DFT results

Crystal  Symmetry  Method  Result
Co5PtS8  F-43m  r²SCAN  density of states at the Fermi level with spin-orbit coupling 0.37 per eV per atom; atomization energy per atom with SOC 4.18 eV atom⁻¹
NbW2Mo  Immm  r²SCAN  density of states at the Fermi level with spin-orbit coupling 0.39 per eV per atom